DFT results

r2SCAN with spin–orbit coupling predicts that triclinic K₄SnAs₂F₁₄ (P1̄, triclinic) has an energy separation of the spin-split valence bands of 0.00 meV, a valence-band linear Rashba/Dresselhaus spin-splitting coefficient of 0.00 eV Å, a spin-splitting energy ΔE (CB) of 0.00 meV and a SOC-induced spin-splitting parameter α (conduction band) of 0.00 eV Å.

r2SCAN with spin–orbit coupling gives Ruddlesden-Popper SrLa₂Al₂O₇ an energy separation of the spin-split valence bands of 0.00 meV, a valence-band linear Rashba/Dresselhaus spin-splitting coefficient of 0.00 eV Å, a spin-splitting energy ΔE (CB) of 0.00 meV and a SOC-induced spin-splitting parameter α (conduction band) of 0.00 eV Å.

r2SCAN with spin–orbit coupling gives Cs2PtAs2S6 (P-3) an energy separation of the spin-split valence bands of 0.00 meV, a valence-band linear Rashba/Dresselhaus spin-splitting coefficient of 0.00 eV Å, a spin-splitting energy ΔE (CB) of 0.00 meV and a SOC-induced spin-splitting parameter α (conduction band) of 0.00 eV Å.

r2SCAN with spin–orbit coupling predicts that monoclinic NaLiCuBr₃ (P2₁/m, monoclinic) has an energy separation of the spin-split valence bands of 0.00 meV, a valence-band linear Rashba/Dresselhaus spin-splitting coefficient of 0.00 eV Å, a spin-splitting energy ΔE (CB) of 0.00 meV and a SOC-induced spin-splitting parameter α (conduction band) of 0.00 eV Å.

r2SCAN with spin–orbit coupling predicts that CaAg2SnF8 (P2/m) has an energy separation of the spin-split valence bands of 0.00 meV, a valence-band linear Rashba/Dresselhaus spin-splitting coefficient of 0.00 eV Å, a spin-splitting energy ΔE (CB) of 0.00 meV and a SOC-induced spin-splitting parameter α (conduction band) of 0.00 eV Å.

r2SCAN with spin–orbit coupling predicts that monoclinic Zn₃Co₂Al₄O₁₂ (C2/m, monoclinic) has an energy separation of the spin-split valence bands of 0.00 meV, a valence-band linear Rashba/Dresselhaus spin-splitting coefficient of 0.00 eV Å, a spin-splitting energy ΔE (CB) of 0.00 meV and a SOC-induced spin-splitting parameter α (conduction band) of 0.00 eV Å.

r2SCAN with spin–orbit coupling gives Cs2TlIrBr6 (Fm-3m) an energy separation of the spin-split valence bands of 0.00 meV, a valence-band linear Rashba/Dresselhaus spin-splitting coefficient of 0.00 eV Å, a spin-splitting energy ΔE (CB) of 0.00 meV and a SOC-induced spin-splitting parameter α (conduction band) of 0.00 eV Å.

r2SCAN with spin–orbit coupling gives monoclinic CsCOF₃ (P2₁/c, monoclinic) an energy separation of the spin-split valence bands of 0.00 meV, a valence-band linear Rashba/Dresselhaus spin-splitting coefficient of 0.00 eV Å, a spin-splitting energy ΔE (CB) of 0.00 meV and a SOC-induced spin-splitting parameter α (conduction band) of 0.00 eV Å.

r2SCAN with spin–orbit coupling predicts that monoclinic CaGe₃Se₄ (Pm, monoclinic) has an energy separation of the spin-split valence bands of 11 meV, a valence-band linear Rashba/Dresselhaus spin-splitting coefficient of 0.36 eV Å and a spin-splitting energy ΔE (CB) of 25 meV.

r2SCAN with spin–orbit coupling gives Bi2W3O10(TeO3)2 (C2/c) an energy separation of the spin-split valence bands of 0.00 meV, a valence-band linear Rashba/Dresselhaus spin-splitting coefficient of 0.00 eV Å, a spin-splitting energy ΔE (CB) of 0.00 meV and a SOC-induced spin-splitting parameter α (conduction band) of 0.00 eV Å.

r2SCAN with spin–orbit coupling gives ZnIn2GeO6 (R3) an energy separation of the spin-split valence bands of 6 meV and a spin-splitting energy ΔE (CB) of 0.00 meV.

r2SCAN with spin–orbit coupling predicts that orthorhombic SrAuScTe₃ (Pnma, orthorhombic) has an energy separation of the spin-split valence bands of 0.00 meV, a valence-band linear Rashba/Dresselhaus spin-splitting coefficient of 0.00 eV Å, a spin-splitting energy ΔE (CB) of 0.00 meV and a SOC-induced spin-splitting parameter α (conduction band) of 0.00 eV Å.

r2SCAN with spin–orbit coupling gives Sr4SbAsBr2 (P2/m) an energy separation of the spin-split valence bands of 0.00 meV, a valence-band linear Rashba/Dresselhaus spin-splitting coefficient of 0.00 eV Å, a spin-splitting energy ΔE (CB) of 0.00 meV and a SOC-induced spin-splitting parameter α (conduction band) of 0.00 eV Å.

r2SCAN with spin–orbit coupling gives monoclinic C₉H₁₁NO₄S (P2₁, monoclinic) an energy separation of the spin-split valence bands of 0.00 meV and a spin-splitting energy ΔE (CB) of 0.00 meV.

r2SCAN with spin–orbit coupling gives monoclinic HfTeS₄ (P2/m, monoclinic) an energy separation of the spin-split valence bands of 0.00 meV, a valence-band linear Rashba/Dresselhaus spin-splitting coefficient of 0.00 eV Å, a spin-splitting energy ΔE (CB) of 0.00 meV and a SOC-induced spin-splitting parameter α (conduction band) of 0.00 eV Å.

r2SCAN with spin–orbit coupling predicts that monoclinic Li₅TiP₃ (C2/c, monoclinic) has an energy separation of the spin-split valence bands of 0.00 meV, a valence-band linear Rashba/Dresselhaus spin-splitting coefficient of 0.00 eV Å, a spin-splitting energy ΔE (CB) of 0.00 meV and a SOC-induced spin-splitting parameter α (conduction band) of 0.00 eV Å.

r2SCAN with spin–orbit coupling predicts that tetragonal Cs₂SrH₂F₂ (I4/mmm, tetragonal) has an energy separation of the spin-split valence bands of 0.00 meV, a valence-band linear Rashba/Dresselhaus spin-splitting coefficient of 0.00 eV Å, a spin-splitting energy ΔE (CB) of 0.00 meV and a SOC-induced spin-splitting parameter α (conduction band) of 0.00 eV Å.

r2SCAN with spin–orbit coupling predicts that tetragonal Zn₂SiSe₄ (I4̄2m, tetragonal) has an energy separation of the spin-split valence bands of 5 meV, a valence-band linear Rashba/Dresselhaus spin-splitting coefficient of 0.15 eV Å and a spin-splitting energy ΔE (CB) of 0.00 meV.

r2SCAN with spin–orbit coupling gives C6H8ClN3O2 (P21/c) an energy separation of the spin-split valence bands of 0.00 meV, a valence-band linear Rashba/Dresselhaus spin-splitting coefficient of 0.00 eV Å, a spin-splitting energy ΔE (CB) of 0.00 meV and a SOC-induced spin-splitting parameter α (conduction band) of 0.00 eV Å.

r2SCAN with spin–orbit coupling gives cubic Y₂SnS₄ (Fd3̄m, cubic) an energy separation of the spin-split valence bands of 0.00 meV, a valence-band linear Rashba/Dresselhaus spin-splitting coefficient of 0.00 eV Å, a spin-splitting energy ΔE (CB) of 0.00 meV and a SOC-induced spin-splitting parameter α (conduction band) of 0.00 eV Å.

r2SCAN with spin–orbit coupling predicts that monoclinic MgZrS₃ (P2₁/m, monoclinic) has an energy separation of the spin-split valence bands of 0.00 meV, a valence-band linear Rashba/Dresselhaus spin-splitting coefficient of 0.00 eV Å, a spin-splitting energy ΔE (CB) of 0.00 meV and a SOC-induced spin-splitting parameter α (conduction band) of 0.00 eV Å.

r2SCAN with spin–orbit coupling gives orthorhombic BaZnSe₂ (Pnma, orthorhombic) an energy separation of the spin-split valence bands of 0.00 meV, a valence-band linear Rashba/Dresselhaus spin-splitting coefficient of 0.00 eV Å, a spin-splitting energy ΔE (CB) of 0.00 meV and a SOC-induced spin-splitting parameter α (conduction band) of 0.00 eV Å.

r2SCAN with spin–orbit coupling predicts that Ca3H5Cl (Cmcm) has an energy separation of the spin-split valence bands of 0.00 meV, a valence-band linear Rashba/Dresselhaus spin-splitting coefficient of 0.00 eV Å, a spin-splitting energy ΔE (CB) of 0.00 meV and a SOC-induced spin-splitting parameter α (conduction band) of 0.00 eV Å.

r2SCAN with spin–orbit coupling predicts that hexagonal YNbN₂ (P6₃/mmc, hexagonal) has an energy separation of the spin-split valence bands of 0.00 meV, a valence-band linear Rashba/Dresselhaus spin-splitting coefficient of 0.00 eV Å, a spin-splitting energy ΔE (CB) of 0.00 meV and a SOC-induced spin-splitting parameter α (conduction band) of 0.00 eV Å.